1. Hf4Ni4AlGaSb2 [I-4]: DFT-r2SCAN unit cell volume (24 atoms) 426.3 Å³
2. GaSc2Al2N5 [No. 12]: PET-MAD-S 1.6+D3(BJ) (machine-learned potential) unit cell volume 383.9 Å³, number of formula units Z 4, volume per atom 9.598 Å³
3. Y2MnPt4Al3 [No. 115]: DFT-r2SCAN unit cell volume (10 atoms) 182.5 Å³
4. ZnGaNO [No. 26]: SevenNet-l3i5 (machine-learned potential) unit cell volume 97.11 Å³, number of formula units Z 2
5. BaBi2S4 [Cc]: r²SCAN+rVV10 unit cell volume 753.5 Å³, number of atoms in the cell 28
6. Nb4Al2C [Fd-3m]: DFT-r2SCAN unit cell volume 1719 Å³, number of atoms in the cell 112
7. Hg(NH2)Cl [No. 51]: r²SCAN+D3 unit cell volume (Z = 2) 150.0 Å³
8. In2Ga3PAs4 [No. 160]: DFT-HSE06 unit cell volume (hexagonal axes, 30 atoms) 737.5 Å³
9. ZnHf4In5 [No. 123]: DFT-PBEsol unit cell volume (Z = 1) 205.7 Å³, volume per atom 20.57 Å³
10. Na3LaAc2Te6 [No. 12]: DFT-r2SCAN unit cell volume 874.5 Å³, number of atoms in the cell 24
11. Ba3NP [P63/mmc]: DFT-r2SCAN unit cell volume (Z = 2) 295.6 Å³
12. La2CoGa7 [No. 115]: DFT-r2SCAN unit cell volume 195.9 Å³, number of atoms in the cell 10
13. Sr2Au15In2 [No. 166]: DFT-r2SCAN unit cell volume (hexagonal axes, Z = 3) 1164 Å³
14. BaSrZr2O6 [No. 123]: DFT-PBE unit cell volume 150.1 Å³, number of formula units Z 1
15. Ag2PbI4 [C2/m]: DFT-r2SCAN unit cell volume (14 atoms) 546.8 Å³, volume per atom 39.06 Å³
16. Co2PBr [P-6m2]: DFT-PBEsol unit cell volume 55.66 Å³, number of atoms in the cell 4
17. rock-salt CuCl: DFT-r2SCAN unit cell volume 131.2 Å³, number of atoms in the cell 8
18. BaCuScS3 [No. 63]: r²SCAN+rVV10 unit cell volume (24 atoms) 505.4 Å³
19. MgNi4Sb [No. 216]: DFT-PBEsol unit cell volume 313.7 Å³, number of atoms in the cell 24, volume per atom 13.07 Å³
20. Mg4Ni7Ge6 [No. 229]: DFT-r2SCAN unit cell volume 470.9 Å³, number of formula units Z 2, volume per atom 13.85 Å³
21. Pb2ZnF6 [Aea2]: r²SCAN+rVV10 unit cell volume 495.7 Å³, number of formula units Z 4
22. Sr4HgSn2 [No. 166]: DFT-r2SCAN unit cell volume (hexagonal axes) 777.2 Å³, number of formula units Z 3
23. La12Co6Bi [No. 204]: DFT-r2SCAN unit cell volume (38 atoms) 1072 Å³, volume per atom 28.22 Å³
24. TiNi15Si4 [No. 123]: DFT-r2SCAN unit cell volume (Z = 1) 211.8 Å³